Computed values

Compound  Space group  Method  Result
hexagonal W$_6$TlO$_{18}$  P6mm  PET-MAD-S 1.6 (machine-learned potential)  unit-cell volume 361.3 Å³; number of atoms in the cell 25
monoclinic BiPTe$_2$S  P2/m  LDA  unit cell volume 267.1 Å³; number of formula units Z 2
triclinic IrSc$_4$  P$\bar{1}$  PBEsol  volume of the conventional unit cell 103.8 Å³; number of formula units Z 1
orthorhombic SnSi$_3$  Cmcm  PBEsol  cell volume V 372.1 Å³; number of formula units Z 4; volume per atom 23.25 Å³
GaAl4As4Bi  I-4m2  r2SCAN  unit cell volume 489.6 Å³; number of atoms in the cell 20; volume per atom 24.48 Å³
NaLi2LaP2  P-3m1  vdW-DF2  unit-cell volume (6 atoms) 120.8 Å³; volume per atom 20.13 Å³
monoclinic PO$_2$  C2  PBE  cell volume (Z = 8) 498.7 Å³; volume per atom 20.78 Å³
tetragonal RhScLaSi$_2$  I$\bar{4}$m2  PBEsol  conventional cell volume 189.9 Å³; number of formula units Z 2; volume per atom 18.99 Å³
rhombohedral PrCe$_3$Rb$_4$S$_8$  R$\bar{3}$m  r²SCAN+rVV10  cell volume V (hexagonal axes, Z = 3) 1422 Å³
orthorhombic Ru$_2$Y$_2$Si  Immm  r2SCAN  volume of the unit cell 195.5 Å³; number of formula units Z 2; volume per atom 19.55 Å³
Al5P2As3  R3m  PBEsol  unit cell volume (hexagonal axes, 30 atoms) 656.3 Å³
monoclinic Bi$_3$Ga$_2$AlCd$_3$Te$_3$  Cm  PBEsol  unit cell volume 790.0 Å³; number of formula units Z 2
hexagonal Pb$_6$Se$_5$Te  P$\bar{6}$m2  r2SCAN  conventional cell volume 445.8 Å³; number of formula units Z 1
AlGaIn2S6  P-6m2  SevenNet-0+D3(BJ) (machine-learned potential)  unit cell volume 208.5 Å³; number of formula units Z 1
orthorhombic SnCa$_3$F$_2$  Cmcm  HSE06  cell volume 554.7 Å³; number of atoms in the cell 24
cubic AuLi$_3$  Fm$\bar{3}$m  PET-OMat-S (machine-learned potential)  unit cell volume 247.8 Å³; number of formula units Z 4; volume per atom 15.49 Å³